Calculated properties

Q: What does r²SCAN+rVV10 give for the calcium palladium germanide CaPdGe [P2_1/c, monoclinic]?
A: The unit cell volume (12 atoms) is 243.0 Å³ and the volume per atom is 20.25 Å³.

Q: What does r²SCAN+rVV10 give for the barium neptunium tin sulfide Ba2NpSnS6 [P2_1/c, monoclinic]?
A: The unit cell volume (Z = 2) is 522.6 Å³.

Q: What does PET-OMAD-S (machine-learned potential) give for MgZnSSe [P3m1, trigonal]?
A: The unit cell volume is 179.6 Å³ and the number of atoms in the cell is 8.

Q: What does DFT (r2SCAN) give for Ba2AgO3 [Cmcm]?
A: The unit cell volume (48 atoms) is 875.0 Å³ and the volume per atom is 18.23 Å³.

Task: estimate the DFT (PBEsol) result for Ti3MoRu2 intermetallic [P4/mmm, tetragonal].
Answer: unit cell volume (6 atoms) 87.13 Å³

Q: What does DFT (r2SCAN) give for Tl7Ru8O28 [R-3m]?
A: The unit cell volume (hexagonal axes, 129 atoms) is 1591 Å³ and the volume per atom is 12.33 Å³.

Q: What does rev-vdW-DF2 give for Ta2Nb2S7Se [P3m1, trigonal]?
A: The unit cell volume is 235.4 Å³, the number of formula units Z is 1 and the volume per atom is 19.62 Å³.

Task: estimate the MACE-MPA-0 (machine-learned potential) result for rock-salt HfN [Fm-3m].
Answer: unit cell volume 93.18 Å³, number of atoms in the cell 8 and volume per atom 11.65 Å³

Task: estimate the DFT (r2SCAN) result for the cesium rubidium telluride CsRbTe2 [P-6m2, hexagonal].
Answer: unit cell volume (4 atoms) 206.0 Å³ and volume per atom 51.49 Å³

Task: estimate the DFT (LDA) result for Ga4TeSeS2 [P3m1, trigonal].
Answer: unit cell volume 187.8 Å³ and number of atoms in the cell 8

Task: estimate the DFT (r2SCAN) result for the gadolinium hydride GdH3 [P6_3/mmc, hexagonal].
Answer: unit cell volume (8 atoms) 80.13 Å³

Q: What does DFT (r2SCAN) give for Ti3C2Ta [P6_3/mmc, hexagonal]?
A: The unit cell volume (12 atoms) is 155.5 Å³.